{"formula": "SiO2/Si(001):N_Si, interface site, abrupt model", "case": "areal density 1.69 × 10¹⁴ cm⁻²", "xc": "r²SCAN", "remark": "another sort of site lies lower; energies inside the oxide are probably several eV too high; a lone dopant may differ; an idealized interface; this method failed its lab check", "ΔE_site (O-substitutional, at interface, main interface site = 0) [eV]": -0.99, "energy at the Si site in bulk SiO2 relative to the main interface site [eV]": 12.81, "energy at the O site in bulk SiO2 relative to the main interface site [eV]": 0.13}
{"formula": "substitutional Mg impurity (Ge or Si site) at the Si0.5Ge0.5-on-Si(111) interface", "case": "areal density 1.95 × 10¹⁴ cm⁻²", "xc": "HSE", "remark": "the alloy is an ordered stand-in", "energy of the substitutional solute deep inside the Si region, relative to the primary interface site [eV]": 0.52, "E(Si site, 1st atomic layer of Si0.5Ge0.5) − E(main interface site) [eV]": 0.02, "relative energy (Si site in the 2nd atomic layer of Si0.5Ge0.5 vs. main interface site) [eV]": 0.00, "energy at the Si site in bulk Si0.5Ge0.5 relative to the main interface site [eV]": -0.05}
{"formula": "Au/InP junction, Au(001) on InP(001), with As_P at the interface", "case": "areal density 1.43 × 10¹⁴ cm⁻²", "xc": "r²SCAN", "remark": "an idealized interface; this method failed its lab check on Si and Ge", "energy at the P site in bulk InP relative to the main interface site [eV]": 0.05, "substitutional impurity energy on the phosphorus site in the sixth atomic plane of InP, referenced to the principal interface site [eV]": 0.05, "energy to move the impurity from the main interface site to the P site in the fourth atomic layer of InP [eV]": 0.05, "relative energy (P site in the 2nd atomic layer of InP vs. main interface site) [eV]": 0.00}
{"formula": "Sc replacing Ga or In at the interface of In0.25Ga0.75As grown on GaAs(001)", "case": "areal density 1.56 × 10¹⁴ cm⁻²", "xc": "r²SCAN", "energy at the Ga site in bulk In0.25Ga0.75As relative to the main interface site [eV]": -0.05}
{"formula": "Mg_Ge or Mg_Si at the Si0.5Ge0.5/Ge(001) heterointerface", "case": "areal density 1.55 × 10¹⁴ cm⁻²", "xc": "r²SCAN", "remark": "the alloy is an ordered stand-in", "energy at the Ge site in bulk Si0.5Ge0.5 relative to the main interface site [eV]": 0.46, "energy at the Si site in bulk Si0.5Ge0.5 relative to the main interface site [eV]": 0.41}
{"formula": "interfacial F interstitial, NiSi2(110) on Si(110)", "case": "areal density 1.59 × 10¹⁴ cm⁻²", "xc": "r²SCAN", "remark": "another sort of site lies lower; a lone dopant may differ; an idealized interface; this method failed its lab check", "energy difference, interstitial in the Si interior minus principal interface site [eV]": 0.68, "energy at an interstitial site in the interface with respect to the main interfacial site [eV]": 0.00, "energy on the substitutional site in the first atomic layer of Si relative to the main interface site [eV]": -0.39, "energy at the Si site in bulk NiSi2 relative to the main interface site [eV]": 1.05, "E_rel of an interstitial in the NiSi2 interior vs. the main interface site [eV]": 1.93}
{"formula": "P-for-Ge/Si substitution at the NiSi0.5Ge0.5(10-1)/Si0.5Ge0.5(111) heterointerface", "case": "areal density 1.88 × 10¹⁴ cm⁻²", "xc": "r²SCAN", "remark": "an idealized interface; this method failed its lab check", "energy at the Ge site in bulk NiSi0.5Ge0.5 relative to the main interface site [eV]": 0.62}